In2Ga4TeS3Se2 [Cm] was studied in rMS-RPBEl, where its calculated E_gap equals 1.49 eV.
Within DFT (r2SCAN), Ta2VCr3 [R-3m] is found to have a 11 component of the elastic stiffness tensor in Voigt notation of 392 GPa, a 12 component of the elastic stiffness tensor in Voigt notation of 188 GPa, a 13 component of the elastic stiffness tensor in Voigt notation of 171 GPa, a 33 component of the elastic stiffness tensor in Voigt notation of 388 GPa, a 44 component of the elastic stiffness tensor in Voigt notation of 90.9 GPa and a 14 component of the elastic stiffness tensor in Voigt notation of 2.7 GPa.
Y3Rh9Ga3Si2 [P-62m] was studied in DFT (r2SCAN), where its EFG tensor eigenvalue V_zz for Si equals -1.26 ×10²¹ V/m² and its silicon electric field gradient (EFG) asymmetry parameter equals 0.00.
Electrons in SrYGa3O7 [Cmm2] was studied in r²SCAN+SOC, where its 900 K Seebeck coefficient when doped to 1e+18 carriers per cubic centimeter equals -519 μV/K, its 900 K Seebeck coefficient when doped to 1e+19 carriers per cubic centimeter equals -322 μV/K and its 900 K Seebeck coefficient when doped to 1e+20 carriers per cubic centimeter equals -144 μV/K.
Within r²SCAN+rVV10, orthorhombic CaP4Sr2 [Fdd2] is found to have a r.m.s. amplitude of vibration of strontium parallel to the a axis at 298 K of 0.094 Å, a Sr rms displacement from equilibrium along b, ⟨u_b²⟩^(1/2), at 298 K of 0.091 Å, an rms displacement of Sr along c at 298 K of 0.100 Å, a r.m.s. amplitude of vibration of calcium parallel to the a axis at 298 K of 0.110 Å, a Ca rms displacement from equilibrium along b, ⟨u_b²⟩^(1/2), at 298 K of 0.147 Å and an rms displacement of Ca along c at 298 K of 0.088 Å.
CaLaCuTeS2 [Cmcm] was studied in r²SCAN+rVV10, where its m_e* (DOS) equals 1.2 m_0, its CB effective density of states at 300 K equals 3.3e+19 per cm³, its E_CB2 − E_CB1 equals 0.25 eV, its effective hole mass equals 0.60 m_0, its hole density-of-states effective mass equals 1.2 m_0 and its 300 K effective density of valence-band states N_V equals 3.3e+19 per cm³.
Within DFT (r2SCAN), monoclinic Ca2P4Ru [P2_1/c] is found to have an E(VB) − E(VB−1) of 0.13 eV.
Within r²SCAN+rVV10, Ba2PCl(10-14) [R-3m] covered by TiO2(100) [P4_2/mnm] is found to have a work of separation (WoS) of 1.01 J/m^2, a shortest distance across the interface of 2.43 Å and a dipole-induced potential shift at the interface of 2.67 eV.
tetragonal CsF4MgTl [I4mm] was studied in hybrid DFT (HSE06), where its lowest zone-center optical phonon frequency (negative if imaginary) equals 35.97 cm^-1.
Within DFT (r2SCAN), scheelite-type zirconium silicate is found to have a B_0 of 246 GPa. Measurements on ZrSiO4 (phase not stated) find a bulk modulus of 228 GPa.
Within DFT (r2SCAN), a nearest-neighbor Vac_Y–Hf_Y pair in bixbyite yttrium oxide (remark: the host may rearrange around Hf_Y–v_Y(+2); the host may rearrange around v_Y(+1)) is found to have an association energy (Hf_Y⁺¹ + Vac_Y⁺¹ ⇌ (Hf_Y-Vac_Y)⁺², energy cost of separating the pair) of 0.06 eV.
Within r²SCAN+D3(BJ)-ATM, Ba2TlTaO6 [Fm-3m] (remark: without LO-TO splitting) is found to have a highest-frequency Γ mode without LO–TO splitting of 813 cm^-1.